- NaGaSn [P-6m2]: r²SCAN with spin-orbit coupling signed inversion gap at the r2SCAN level (positive if normal, negative if inverted) -0.62 eV
- rhombohedral Tl3Au3P2 [R-3m, rhombohedral]: r²SCAN with spin-orbit coupling signed inversion gap at the r2SCAN level (positive if normal, negative if inverted) -0.40 eV
- rhombohedral Sn2Tl2Te3 [R-3m, rhombohedral]: r²SCAN with spin-orbit coupling signed inversion gap at the r2SCAN level (positive if normal, negative if inverted) -0.03 eV
- hexagonal BiSrNa [P6_3/mmc, hexagonal]: r²SCAN with spin-orbit coupling signed inversion gap at the r2SCAN level (positive if normal, negative if inverted) -0.48 eV
- Pb2In2Te3 [R-3m]: r²SCAN with spin-orbit coupling signed inversion gap at the r2SCAN level (positive if normal, negative if inverted) -0.30 eV